Calculated properties

Formula  Space group  Method  Remark  Result
CdIr3V2  P4/mmm, no. 123  GGA-PBEsol  -  volume of the unit cell 86.79 Å³; number of atoms in the cell 6
GaCa2GeN  P2_1/m, no. 11  r²SCAN  -  unit cell volume 201.8 Å³; number of formula units Z 2
NbZr2HfO8  I-42m, no. 121  GGA-PBEsol  -  unit cell volume (24 atoms) 261.4 Å³
Al8Ag9Ba2  R-3m, no. 166  GGA-PBEsol  -  unit cell volume (hexagonal axes, Z = 3) 1086 Å³; volume per atom 19.05 Å³
LaNaSe2  R-3m, no. 166  r²SCAN  -  unit cell volume (hexagonal axes) 343.1 Å³; number of atoms in the cell 12; volume per atom 28.59 Å³
Y5Si2Sb2  Cmce  r²SCAN  -  unit-cell volume 940.3 Å³; number of atoms in the cell 36
Cu3TlSeS  C2/m, no. 12  PET-OMat-S (machine-learned potential)  -  unit cell volume (Z = 4) 464.0 Å³
SnPdScMg  F-43m, no. 216  GGA-PBEsol  -  unit cell volume (16 atoms) 302.1 Å³; volume per atom 18.88 Å³
fcc Pd  -  r²SCAN  -  unit-cell volume (4 atoms) 59.85 Å³
Al2HgCu2S5  Cm, no. 8  GGA-PBEsol  -  cell volume 389.5 Å³; number of atoms in the cell 20
NiPt5GeSi2  Amm2, no. 38  PET-OMat-S (machine-learned potential)  -  unit cell volume (Z = 2) 267.2 Å³; volume per atom 14.84 Å³
PbCl2-type SnCl2  -  BLYP  it relaxed far from the starting structure  cell volume V 640.1 Å³; number of formula units Z 4
Ga2Cu2Eu  P4/nmm, no. 129  r²SCAN  -  volume of the conventional unit cell (10 atoms) 179.1 Å³; volume per atom 17.91 Å³
Sr2CrRuO6  P4/mcc  r²SCAN+U  -  conventional cell volume 235.6 Å³; number of atoms in the cell 20
Ho4Te3S4  C2/m, no. 12  r²SCAN+rVV10  -  unit cell volume (Z = 2) 591.1 Å³
TiTaAlC  P63mc  GGA-PBE  -  unit cell volume 113.4 Å³; number of atoms in the cell 8
Y5As  R-3m, no. 166  r²SCAN  -  unit-cell volume (hexagonal axes, 18 atoms) 576.5 Å³
W5Se8Te2  P3m1, no. 156  rev-vdW-DF2  doubtful: the cell isn't fully relaxed  conventional cell volume 324.6 Å³; number of formula units Z 1
TiS2  P-3m1, no. 164  optB88-vdW  -  volume of the unit cell 58.59 Å³; number of atoms in the cell 3; volume per atom 19.53 Å³
BaZn2Sn  R-3m  GGA-PBEsol  -  unit cell volume (hexagonal axes) 312.0 Å³; number of formula units Z 3
In3N2Sb  P31m  r²SCAN  -  unit cell volume (Z = 2) 251.8 Å³; volume per atom 20.98 Å³
Cd2Cs2S3  C2/m, no. 12  HSE  -  cell volume 450.8 Å³; number of atoms in the cell 14
Ni2PdAsTe  P2_1/m, no. 11  SevenNet-0 (machine-learned potential)  -  volume of the conventional unit cell 174.0 Å³; number of atoms in the cell 10
TaTi2Si2  P4/mbm, no. 127  GGA-PBEsol  -  unit cell volume (10 atoms) 149.8 Å³